DFT-r2SCAN gives NaHSe (sodium hydroselenide) (No. 26) a unit cell volume (6 atoms) of 117.5 Å³.
DFT-r2SCAN gives AlB₂ (aluminium diboride) (No. 191) a unit cell volume (3 atoms) of 25.37 Å³.
r2SCAN+rVV10 gives AgC₆F₅ ((pentafluorophenyl)silver(I)) (No. 63) a unit cell volume of 602.4 Å³, a number of atoms in the cell of 48 and a volume per atom of 12.55 Å³.
PET-OMAD-S (machine-learned potential) predicts that HfSi2CGe2 (Cm) has a unit cell volume of 211.2 Å³ and a number of formula units Z of 2.
r2SCAN+rVV10 gives K₂Ag₂SnSe₄ (No. 13) a unit cell volume (18 atoms) of 495.0 Å³ and a volume per atom of 27.50 Å³.
PET-MAD-S 1.6 (machine-learned potential) predicts that WMoGeSi3 (Cm) has a unit cell volume of 164.8 Å³ and a number of atoms in the cell of 12.
vdW-DF-cx predicts that FeCoPdMn (Pmmm) has a unit cell volume (Z = 1) of 51.36 Å³.
PET-OMAD-S (machine-learned potential) predicts that Rh₂In₉ (No. 14) has a unit cell volume (22 atoms) of 471.8 Å³.
PBE+D3 gives Li₂Ag₂Sn₂SbAs₃ (No. 42) a unit cell volume of 963.0 Å³ and a number of atoms in the cell of 40.
DFT-r2SCAN gives Rb₂CeO₃ (No. 12) a unit cell volume (24 atoms) of 460.1 Å³.
DFT-PBEsol predicts that TiSiO₄ (titanium orthosilicate) (No. 3) has a unit cell volume of 285.8 Å³ and a number of formula units Z of 3.
DFT-r2SCAN gives W9O25Cl4 (P-1) a unit cell volume (76 atoms) of 1665 Å³.
DFT-r2SCAN predicts that Ag₃Zn₄Ga (No. 187) has a unit cell volume of 125.0 Å³ and a number of atoms in the cell of 8.
OFR2 gives BaMgIn₃ (No. 119) a unit cell volume of 285.2 Å³ and a number of atoms in the cell of 10.
DFT-r2SCAN predicts that BiGaO₃ (No. 167) has a unit cell volume (hexagonal axes, 30 atoms) of 349.7 Å³.
DFT-PBEsol predicts that NiPtGe4 (P21212) has a unit cell volume (Z = 2) of 196.2 Å³.
DFT-r2SCAN gives Hf3ZrC3N (P63mc) a unit cell volume (16 atoms) of 198.9 Å³.
DFT (LDA) predicts that CsK3 (P4/mmm) has a unit cell volume (4 atoms) of 252.6 Å³.
DFT-PBEsol gives Pb5SnZnSe7 (R3m) a unit cell volume (hexagonal axes) of 1115 Å³ and a number of formula units Z of 3.
PET-OMat-S (machine-learned potential) predicts that Ruddlesden–Popper Li₂SrNb₂O₇ (No. 139) has a unit cell volume (24 atoms) of 296.0 Å³ and a volume per atom of 12.33 Å³.
MACE-MPA-0+D3(BJ) (machine-learned potential) gives Ag₂S (silver(I) sulfide) (No. 63) (remark: doubtful: it relaxed to a cell whose proportions differ from the given one's by over 8%) a unit cell volume of 229.2 Å³ and a number of formula units Z of 4.
DFT-PBEsol gives SrCaFeTaO₆ (No. 216) a unit cell volume (40 atoms) of 487.5 Å³.
PET-OMat-S (machine-learned potential) gives MgCu₂SnSe₄ (No. 31) a unit cell volume (16 atoms) of 395.3 Å³ and a volume per atom of 24.70 Å³.
DFT-HSE06 gives MnP-type iridium monosilicide a unit cell volume (Z = 4) of 111.0 Å³ and a volume per atom of 13.87 Å³.
optB88-vdW predicts that K₂RbBiCl₆ (No. 225) has a unit cell volume of 1499 Å³ and a number of formula units Z of 4.
DFT-PBE gives NiMn₂Cl₆ (No. 2) a unit cell volume (Z = 2) of 379.8 Å³ and a volume per atom of 21.10 Å³.
DFT (LDA) predicts that Mg₃CdS₃Se (No. 8) has a unit cell volume of 380.0 Å³ and a number of atoms in the cell of 16.
r2SCAN+rVV10 predicts that LaTh₂As₃ (No. 71) has a unit cell volume (Z = 2) of 331.2 Å³.
DFT (LDA) gives SrCa3Au2Sb2 (P-4m2) a unit cell volume of 202.4 Å³, a number of formula units Z of 1 and a volume per atom of 25.30 Å³.
DFT-PBEsol predicts that Sc4BiSb3 (Pm-3m) has a unit cell volume (Z = 1) of 199.5 Å³ and a volume per atom of 24.94 Å³.
DFT-r2SCAN predicts that Y₂Zn₂InAl (No. 8) has a unit cell volume (12 atoms) of 259.2 Å³.
DFT-r2SCAN gives Fe₇GaAl₄ (No. 164) a unit cell volume (Z = 1) of 150.6 Å³.